{"formula": "orthorhombic ScZrPdAu", "sg": "Pmm2", "xc": "DFT-r2SCAN", "states at the Fermi level [per eV per atom]": 0.73}
{"formula": "monoclinic BaPdAl₂O₅", "sg": "Pc", "xc": "DFT-r2SCAN", "density [g/cm³]": 4.81, "energy above competing phases [meV/atom]": 68, "cohesive energy [eV/atom]": 5.71}
{"formula": "orthorhombic Rh₆Be₅As", "sg": "Cmmm", "xc": "DFT-r2SCAN", "field gradient Vzz (As) [×10²¹ V/m²]": 1.64, "field gradient's asymmetry (As)": 0.16, "quadrupole coupling size (As) [MHz]": 12.3, "highest NQR line (As) [MHz]": 6.20}
{"formula": "orthorhombic nitrogen", "sg": "Immm", "case": "at 3 GPa", "xc": "rev-vdW-DF2", "volume [Å³ per atom]": 15}
{"formula": "tetragonal NiAl₄Ga", "sg": "P4/mmm", "xc": "DFT-PBEsol", "density of states within about 0.2 eV of the Fermi level [states/eV per atom]": 0.258}
{"formula": "monoclinic Cs₅IF₄", "sg": "C2/m", "xc": "r2SCAN+rVV10", "field gradient Vzz (I) [×10²¹ V/m²]": -10.7, "field gradient's asymmetry (I)": 0.45, "quadrupole coupling size (I) [MHz]": 178, "highest NQR line (I) [MHz]": 51.4}
{"formula": "amorphous aluminum silicon titanium oxide (Al₀.₅₄Si₀.₂₈Ti₀.₁₈O₁.₇₃)", "xc": "r2SCAN with HSE06's shift", "remark": "a learned potential made the glass", "theoretical Tauc gap [eV]": 4.715, "refractive index at 633 nm": 1.730}
{"formula": "Nb5Pt4Cu", "sg": "P4/mmm", "xc": "DFT-r2SCAN", "interband ε2 (3 eV)": 17, "interband ε2 (5 eV)": 12}
{"formula": "monoclinic Na₂PaTaN₄", "sg": "P2/m", "xc": "r2SCAN shifted to the HSE06 gap", "theoretical onset above band gap [eV]": 0.91, "onset of direct absorption at 10 per μm [eV]": 3.19, "direct absorption at 589 nm [per μm]": 0.00, "efficiency of an ideal solar cell 0.5 μm thick by direct absorption [%]": 5.3}
{"formula": "orthorhombic YAu₂Ga₄", "sg": "Pnma", "xc": "DFT-r2SCAN", "mean Bader charge (Y) [e]": 1.68, "mean Bader charge (Au) [e]": -1.32, "mean Bader charge (Ga) [e]": 0.24}
{"formula": "cubic CaAu₂Sb", "sg": "Fm3̄m", "xc": "DFT-r2SCAN", "mean Bader basin volume (Ca) [Å³]": 12.7, "mean Bader basin volume (Au) [Å³]": 25.3, "mean Bader basin volume (Sb) [Å³]": 24.4}
{"formula": "rhombohedral Nb₇Pt", "sg": "R3̄m", "xc": "DFT-r2SCAN", "states at the Fermi level per eV per atom of its element (Nb 4d)": 0.53, "states at the Fermi level per eV per atom of its element (Pt 5d)": 0.21}
{"formula": "amorphous Mg0.9Nb0.1O1.15 on Si3Ge", "xc": "r2SCAN with hybrid band edges", "remark": "a learned potential made the glass; this method failed its lab check", "electron barrier [eV]": 1.575, "hole barrier [eV]": 3.265}
{"formula": "arsenic occupying the germanium site at the interface of GeO₂ grown on (111)-oriented germanium", "case": "1.79×10¹⁴ per cm²", "xc": "DFT-r2SCAN", "remark": "a nearly equal site gives another shift; includes band bending; an idealized interface; this method failed its lab check", "potential step from the dopant (rise of GeO2's bands against Ge's) [eV]": -0.65}
{"formula": "Na2MgSnSe4", "sg": "C2", "xc": "r2SCAN+rVV10", "electron effective mass [electron masses]": 0.45}
{"formula": "triclinic CaTh₄(AsO₄)₆", "sg": "P1", "xc": "DFT-HSE06", "theoretical least direct gap [eV]": 6.16}